Computed values

Formula	Space group	System	Functional	Remark	Result
monoclinic Hg5ZnBe2S8	C2, #5	-	MACE-MPA-0 (machine-learned potential)	-	softest optical mode frequency at q = 0 (negative if unstable) 29.97 cm-1
trigonal Mn2CaAs2	P-3m1, #164	+3% isotropic strain within the (0001) plane	r²SCAN	not the ground state	softest optical mode frequency at q = 0 (negative if unstable) 88.80 cm-1
tetragonal PdMnSrAs2	I-4m2, #119	-	r²SCAN	-	softest optical mode frequency at q = 0 (negative if unstable) 61.46 cm-1
Sc4InAl	P-6m2	-	PBEsol	-	softest optical mode frequency at q = 0 (negative if unstable) 76.90 cm-1; phonon contribution to the basal-plane electrical resistivity at 300 K 112.5 micro-ohm cm; e-ph resistivity at 300 K (I ∥ c) 46.63 micro-ohm cm; λep 0.472; electron mean free path at 300 K 2.006 nm
orthorhombic Cu3GeS4	Pmn2_1, #31	-	MACE-MPA-0 (machine-learned potential)	-	softest optical mode frequency at q = 0 (negative if unstable) 59.10 cm-1
Rb2TiCl6	P-3m1	on the lattice of Cs2TiCl6	r²SCAN	-	softest optical mode frequency at q = 0 (negative if unstable) 35.86 cm-1; average ε∞ 2.964; long-wavelength index of refraction (isotropic average) 1.722; birefringence n∥ − n⊥ relative to the optic axis -0.017
rhombohedral Ag4CaSb2	R-3m, #166	-	HSE06	-	softest optical mode frequency at q = 0 (negative if unstable) 46.23 cm-1
tetragonal RuWVTa	P4mm, #99	-	PET-MAD-S 1.6 (machine-learned potential)	-	softest optical mode frequency at q = 0 (negative if unstable) 127.6 cm-1
orthorhombic Ca3SiF2	Cmcm, #63	-	HSE06	-	softest optical mode frequency at q = 0 (negative if unstable) 66.72 cm-1
orthorhombic InBP2	Pmc2_1, #26	-	PET-OMAD-S (machine-learned potential)	-	softest optical mode frequency at q = 0 (negative if unstable) 51.32 cm-1
orthorhombic PbSbNO2	Ima2, #46	-	r²SCAN	-	softest optical mode frequency at q = 0 (negative if unstable) -76.48 cm-1
rhombohedral ZnCdSeTe	R3m, #160	-	r²SCAN	-	softest optical mode frequency at q = 0 (negative if unstable) 36.49 cm-1; isotropic average of the lattice thermal conductivity tensor at 300 K 3.495 W m-1 K-1; phonon thermal conductivity perpendicular to the c-axis at 300 K 3.309 W m-1 K-1; κL along the c axis at 300 K 3.868 W m-1 K-1; average lattice thermal conductivity of the isotopically pure crystal at 300 K 3.556 W m-1 K-1